Calculated properties

We ran r²SCAN on orthorhombic Sc2HfN2 in Immm, #71 and found that its electronic DOS in a window of about ±0.2 eV centered on the Fermi energy is 0.485 states/eV per atom, its directionally averaged bare plasma frequency is 4.166 eV and its directionally averaged resistivity–mean free path product is 13.08 10⁻¹⁶ Ω m².